{"compound": "Nb2MoO8", "space_group": "Cmm2", "system": "at 5 GPa", "method": "r2SCAN", "longest distance from Mo to its first shell of neighbours [Å]": 1.890, "change in volume [%]": -2.931}